Simulation summary

## strontium silver sulfide (SrAg₃S₃) (space group R3̄)
r2SCAN results
unscreened Drude plasma energy: 2.06 eV
smallest eigenvalue of the unscreened plasma frequency tensor: 1.32 eV
position of the lowest plasmon resonance: 1.51 eV
above-plasmon transparency window width: 1.75 eV
percentage of solar radiation absorbed by an opaque slab: 72 %
T_vis of a 10 nm film: 94 %

## ordered RhIn₀.₅Ga₀.₅ (space group P4/mmm)
r2SCAN results
unscreened Drude plasma energy: 5.41 eV
smallest eigenvalue of the unscreened plasma frequency tensor: 5.06 eV
position of the lowest plasmon resonance: 17.62 eV
percentage of solar radiation absorbed by an opaque slab: 45 %
T_vis of a 10 nm film: 30 %
hyperbolic window width: 0.00 eV

## Pt-Au compound Pt₈Au (space group Immm)
r2SCAN results
unscreened Drude plasma energy: 7.04 eV
smallest eigenvalue of the unscreened plasma frequency tensor: 6.67 eV
localised surface plasmon Q factor (−ε1/ε2) for 633 nm light: 1.1
percentage of solar radiation absorbed by an opaque slab: 21 %
T_vis of a 10 nm film: 19 %
hyperbolic window width: 0.00 eV

## Y-Zr-Ti compound YZr₂Ti₂ (space group P4/mbm)
r2SCAN results
unscreened Drude plasma energy: 3.13 eV
smallest eigenvalue of the unscreened plasma frequency tensor: 1.91 eV
position of the lowest plasmon resonance: 15.13 eV
percentage of solar radiation absorbed by an opaque slab: 40 %
T_vis of a 10 nm film: 17 %
hyperbolic window width: 0.00 eV

## Ba-Rh-Au-Bi compound BaRhAuBi₂ (space group P2₁/m)
r2SCAN+rVV10 results
unscreened Drude plasma energy: 4.01 eV
smallest eigenvalue of the unscreened plasma frequency tensor: 2.89 eV
position of the lowest plasmon resonance: 10.87 eV
localised surface plasmon Q factor (−ε1/ε2) for 633 nm light: 0.18
percentage of solar radiation absorbed by an opaque slab: 44 %
T_vis of a 10 nm film: 34 %

## Ti₂PTe (space group R3m)
r2SCAN results
unscreened Drude plasma energy: 3.84 eV
smallest eigenvalue of the unscreened plasma frequency tensor: 3.78 eV
position of the lowest plasmon resonance: 19.11 eV
percentage of solar radiation absorbed by an opaque slab: 50 %
T_vis of a 10 nm film: 34 %
hyperbolic window width: 0.00 eV

## Mg2Rh3Sb (space group P-3m1)
r2SCAN results
unscreened Drude plasma energy: 4.04 eV
smallest eigenvalue of the unscreened plasma frequency tensor: 3.95 eV
position of the lowest plasmon resonance: 18.07 eV
percentage of solar radiation absorbed by an opaque slab: 47 %
T_vis of a 10 nm film: 26 %
hyperbolic window width: 0.00 eV

## Ca-Zn-In compound Ca₂ZnIn₃ (space group Pmm2)
r2SCAN results
unscreened Drude plasma energy: 5.36 eV
smallest eigenvalue of the unscreened plasma frequency tensor: 4.03 eV
position of the lowest plasmon resonance: 11.47 eV
localised surface plasmon Q factor (−ε1/ε2) for 633 nm light: 0.50
percentage of solar radiation absorbed by an opaque slab: 35 %
T_vis of a 10 nm film: 26 %

## Zr₃PdPt₂InAl₂ (space group Amm2)
r2SCAN results
unscreened Drude plasma energy: 2.97 eV
smallest eigenvalue of the unscreened plasma frequency tensor: 0.92 eV
position of the lowest plasmon resonance: 15.33 eV
percentage of solar radiation absorbed by an opaque slab: 44 %
T_vis of a 10 nm film: 17 %
hyperbolic window width: 0.34 eV

## zirconium gold carbide (Zr₄AuC₃) (space group P6₃/mmc)
r2SCAN results
unscreened Drude plasma energy: 3.25 eV
smallest eigenvalue of the unscreened plasma frequency tensor: 2.48 eV
position of the lowest plasmon resonance: 15.59 eV
percentage of solar radiation absorbed by an opaque slab: 48 %
T_vis of a 10 nm film: 33 %
hyperbolic window width: 0.00 eV

## Na-La-Pd-In compound NaLaPd₂In₄ (space group Amm2)
r2SCAN results
unscreened Drude plasma energy: 3.64 eV
smallest eigenvalue of the unscreened plasma frequency tensor: 3.44 eV
position of the lowest plasmon resonance: 11.59 eV
localised surface plasmon Q factor (−ε1/ε2) for 633 nm light: 0.15
percentage of solar radiation absorbed by an opaque slab: 40 %
T_vis of a 10 nm film: 26 %

## TbTe₃ (terbium tritelluride) (space group Cmcm)
r2SCAN+rVV10 results
unscreened Drude plasma energy: 5.94 eV
smallest eigenvalue of the unscreened plasma frequency tensor: 0.63 eV
position of the lowest plasmon resonance: 16.66 eV
localised surface plasmon Q factor (−ε1/ε2) for 633 nm light: 1.1
percentage of solar radiation absorbed by an opaque slab: 42 %

## Nb₃B₂As (space group P6₃/mmc)
r2SCAN results
unscreened Drude plasma energy: 3.31 eV
smallest eigenvalue of the unscreened plasma frequency tensor: 2.36 eV
position of the lowest plasmon resonance: 21.48 eV
percentage of solar radiation absorbed by an opaque slab: 46 %
T_vis of a 10 nm film: 22 %
hyperbolic window width: 0.00 eV

## ordered Ga₀.₂₅Al₀.₇₅ (space group Pmmm)
r2SCAN results
unscreened Drude plasma energy: 12.12 eV
smallest eigenvalue of the unscreened plasma frequency tensor: 11.73 eV
position of the lowest plasmon resonance: 15.21 eV
localised surface plasmon Q factor (−ε1/ε2) for 633 nm light: 2.3
percentage of solar radiation absorbed by an opaque slab: 9 %
T_vis of a 10 nm film: 7 %

## Sr-Ag-In compound SrAg₃In (space group Cm)
r2SCAN results
unscreened Drude plasma energy: 4.39 eV
smallest eigenvalue of the unscreened plasma frequency tensor: 3.62 eV
position of the lowest plasmon resonance: 8.20 eV
localised surface plasmon Q factor (−ε1/ε2) for 633 nm light: 1.1
percentage of solar radiation absorbed by an opaque slab: 30 %
T_vis of a 10 nm film: 34 %

## Ca-Ni-Ga compound CaNiGa₃ (space group I4mm)
r2SCAN results
unscreened Drude plasma energy: 5.94 eV
smallest eigenvalue of the unscreened plasma frequency tensor: 5.88 eV
position of the lowest plasmon resonance: 13.67 eV
localised surface plasmon Q factor (−ε1/ε2) for 633 nm light: 0.70
percentage of solar radiation absorbed by an opaque slab: 34 %
T_vis of a 10 nm film: 34 %